Simulation summary

We ran MACE-MPA-0+D3(BJ) (machine-learned potential) on NbOBr2 (C2/m) and found that its unit-cell volume (16 atoms) is 362.4 Å³.
When CsMg2Zn2As3 (Pmmm) is calculated with PET-MAD-S 1.6 (machine-learned potential), the cell volume V is 199.1 Å³, the number of formula units Z is 1 and the volume per atom is 24.89 Å³.
We ran PET-OMAD-S (machine-learned potential) on beta-tin (I4_1/amd) and found that its unit cell volume is 107.1 Å³ and its number of atoms in the cell is 4.
When PbSiC2 (P3m1) is calculated with PBE, the volume of the unit cell (Z = 2) is 115.1 Å³ and the volume per atom is 14.38 Å³.
When PdPtGe (F-43m) is calculated with r2SCAN, the conventional cell volume is 197.9 Å³, the number of atoms in the cell is 12 and the volume per atom is 16.49 Å³.
When magnesium orthogermanate (Fd-3m) is calculated with PET-OMat-S (machine-learned potential), the unit cell volume is 581.5 Å³ and the number of formula units Z is 8.
When zincblende magnesium selenide (F-43m) is calculated with PET-OMat-S (machine-learned potential), the volume of the conventional unit cell (8 atoms) is 215.9 Å³ and the volume per atom is 26.99 Å³.
When LiNiBr4 (I-4) is calculated with SCAN+rVV10 (remark: not the ground state; doubtful: it relaxed to a cell whose proportions differ from the given one's by over 8%), the unit-cell volume (Z = 2) is 338.4 Å³.
We ran r2SCAN+rVV10 on magnesium hexafluoroantimonate (R-3) and found that its conventional cell volume (hexagonal axes) is 575.5 Å³ and its number of atoms in the cell is 45.
When CuIrS2 (P2_1/m) is calculated with PET-OMat-S (machine-learned potential), the cell volume (8 atoms) is 149.5 Å³.
When beta-calcium is calculated with SCAN, the volume of the unit cell (2 atoms) is 86.38 Å³.
When Co4CuSn5 (P4/mmm) is calculated with PBEsol, the volume of the unit cell is 156.7 Å³ and the number of atoms in the cell is 10.
When BaIn2CrF8 (P-1) is calculated with r2SCAN+U, the unit cell volume (12 atoms) is 194.2 Å³.
We ran PET-OMat-S (machine-learned potential) on YCu2Ge2 (I4/mmm) and found that its unit-cell volume (10 atoms) is 169.8 Å³.
When La2Fe2Ag (Cmmm) is calculated with PBEsol, the cell volume (Z = 2) is 210.5 Å³.
We ran PET-MAD-S 1.6 (machine-learned potential) on Zr6Al2P (P-62m) and found that its unit-cell volume is 184.7 Å³ and its number of formula units Z is 1.